r2SCAN+rVV10 gives monoclinic NaAg2RuBr8 in #10 a volume of 26.8 Å³/atom. DFT-r2SCAN predicts that monoclinic CaP2N4 in #9 (remark: without LO-TO splitting) has a top optical phonon of 1232 cm-1. WC predicts that Ca2CuN2 in I4/mmm has a density of states within about 0.2 eV of the Fermi level of 0.684 states/eV per atom. r2SCAN+rVV10 with HSE06 band edges predicts that interstitial Cd in MgCdTe2 in R3m (remark: further charges may be stable) has a zero phonon line (hole capture at charge +1) of 1.56 eV, a relaxation energy (hole capture at charge +1) of 0.33 eV, a mean phonon energy (hole capture at charge +1) of 18 meV, a classical barrier to nonradiative capture (hole capture at charge +1) of 1.16 eV and an emission peak if radiative (hole capture at charge +1) of 1.23 eV. r2SCAN+U predicts that rhombohedral La2CoMnO6 in #148 (at T = 300 K) has a frequency below which heat is carried (50%) of 93 cm-1 and a frequency below which heat is carried (90%) of 399 cm-1. PET-OMat-S (machine-learned potential) predicts that monoclinic Sn3Ge3Se2S2Te2 in #8 has a bulk modulus of 29 GPa. r2SCAN+rVV10 gives monoclinic Cs2Bi2PuS6 in #12 a mean Bader charge (Cs) of 0.82 e, a mean Bader charge (Bi) of 1.38 e, a mean Bader charge (Pu) of 1.96 e and a mean Bader charge (S) of -1.06 e. DFT-r2SCAN gives tetragonal Sc6ZnIn in #123 a unscreened plasma energy of free electrons of 2.48 eV, a least unscreened plasma energy over polarisations of 2.33 eV, a lowest plasmon of 12.97 eV, a plasmonic quality −ε1/ε2 at 633 nm of 0.49, a sunlight absorbed by an opaque piece of 43 % and a daylight through a 10 nm film of 39 %. DFT-r2SCAN gives ZrCr3Ge2 in P63/mmc an interband ε2 (0.5 eV) of 27, an interband ε2 (0.75 eV) of 27, an interband ε2 (1 eV) of 35, an interband ε2 (1.25 eV) of 32, an interband ε2 (1.5 eV) of 28 and an interband ε2 (2 eV) of 25. PET-OMat-S (machine-learned potential) gives hexagonal Zn3GaAl in #186 a bulk modulus of 62 GPa. DFT-r2SCAN gives orthorhombic LuMoSi in #62 a width of the hyperbolic range of photon energy of 0.00 eV, a chroma C* of 1, a lightness L* of 77, a redness a* of 1, a yellowness b* of -1 and a least plasma energy over polarisations of 2.37 eV. DFT-r2SCAN predicts that monoclinic NaAlMo2O8 in #15 (at T = 300 K) has a median speed (heat carriers along the best direction) of 2.0 km/s and a median lifetime (heat carriers along the best direction) of 1.8 ps. r2SCAN+rVV10 predicts that monoclinic LaGeTe3 in #14 has an electrons per atom (filled shells, La 5d) of 1.8, an electrons per atom (filled shells, La 4f) of 0.2, a band centre from the valence band top (filled shells, La 4f) of -1.29 eV, an electrons per atom (filled shells, Ge 4s) of 1.4, a band centre from the valence band top (filled shells, Ge 4s) of -9.16 eV and an electrons per atom (filled shells, Ge 4p) of 2.5. DFT-r2SCAN gives orthorhombic Ti2Co in #63 a reflectance (450 nm) of 54 %, a reflectance (550 nm) of 53 %, a reflectance (633 nm) of 53 % and a reflectance (650 nm) of 53 %. r2SCAN+U gives Ba4Mn3ScO12 in R-3m a largest spin moment within a sphere of 2.53 μB. DFT-r2SCAN gives orthorhombic PbSb2O6 in #51 a density of 7.433 g/cm³, a mean distance to the nearest neighbour of 2.023 Å, a lattice constant a of 10.17 Å, a lattice constant b of 3.851 Å, a lattice constant c of 6.237 Å and a mean distance from the Sb site to its 6 nearest neighbours of 1.970 Å. DFT-r2SCAN gives Y3Rh2Sb3 in R-3m a density of 7.34 g/cm³, an energy above competing phases of 38 meV/atom, a cohesive energy of 5.01 eV/atom and a states at Fermi level of 0.40 per eV per atom. r2SCAN+rVV10 predicts that monoclinic CsLiCeTe3 in #11 has a field gradient Vzz (Cs) of -3.32 ×10²¹ V/m², a field gradient's asymmetry (Cs) of 0.55, a quadrupole coupling size (Cs) of 0.276 MHz, a highest NQR line (Cs) of 0.057 MHz, a field gradient Vzz (Li) of -0.033 ×10²¹ V/m² and a field gradient's asymmetry (Li) of 0.85. DFT-r2SCAN predicts that cubic Ca4Ni in #221 has a states at the Fermi level per eV per atom of its element (Ca 3d) of 0.51 and a states at the Fermi level per eV per atom of its element (Ni 3d) of 0.21. DFT-PBEsol gives trigonal Ta4W2Ru3 in #164 (remark: without LO-TO splitting) a top optical phonon of 194 cm-1. r2SCAN with spin–orbit coupling predicts that electrons in MgGa2Se4 in I-4 has a highest power factor over relaxation time (300 K) of 2.2 ×10¹⁰ W/(m K² s), a highest power factor over relaxation time (600 K) of 12 ×10¹⁰ W/(m K² s) and a highest power factor over relaxation time (900 K) of 32 ×10¹⁰ W/(m K² s). DFT-r2SCAN predicts that tetragonal Ca2Zn7In in #115 has a calculated band gap of 0.00 eV. DFT-PBEsol predicts that tetragonal CrAu5As in #123 (remark: not the ground state; doubtful) has a lattice constant a of 4.044 Å. r2SCAN with HSE06 band edges gives barium-site lanthanum (La_Ba) in scheelite-type BaMoO4 in #88 (remark: further charges may be stable) a unpaired electrons (charge +1) of 0.00 and a unpaired electrons (charge 0) of 1. HISS predicts that orthorhombic K2NaLiZn2S4 in #21 has a calculated band gap of 3.73 eV. DFT-r2SCAN gives YHfIr in Pnma a field gradient Vzz (Y) of -2.38 ×10²¹ V/m², a field gradient's asymmetry (Y) of 0.26, a field gradient Vzz (Hf) of 8.47 ×10²¹ V/m², a quadrupole coupling size (Hf) of 690 MHz and a highest NQR line (Hf) of 148 MHz. r2SCAN+rVV10 shifted to the HSE06 gap gives C11H15NO2 in P21 a refractive index at 589 nm (along b) of 1.67, a refractive index at 589 nm (at 39° from a) of 1.72 and a refractive index at 589 nm (at 30° from c) of 1.87. DFT-r2SCAN gives a neutral Si vacancy in Pt3Si in C2/m (Si-rich) a unrelaxed formation energy of 2.82 eV and a change of net moment of 0.0 μB. r2SCAN+rVV10 predicts that monoclinic K2CeCu2Se4 in #12 has an electrons per atom (filled shells, K 3p) of 6.0, a band centre from the valence band top (filled shells, K 3p) of -14.29 eV, an electrons per atom (filled shells, Ce 5d) of 2.2, an electrons per atom (filled shells, Ce 4f) of 1.1, a band centre from the valence band top (filled shells, Ce 4f) of -1.18 eV and an electrons per atom (filled shells, Cu 3d) of 9.7. CHGNet 0.3.0 (machine-learned potential) predicts that orthorhombic Sr4FePtO8 in #65 has a volume of 14.2 Å³/atom. DFT-r2SCAN gives NdRhSi2 in Cmcm an interband ε2 (3 eV) of 11 and an interband ε2 (5 eV) of 8.3. r2SCAN+rVV10 shifted to the HSE06 gap predicts that cubic K3SeF in #221 has an onset of direct absorption at 10 per μm of 4.20 eV, a direct absorption at 589 nm of 0.00 per μm and an efficiency of an ideal solar cell 0.5 μm thick by direct absorption of 1.6 %.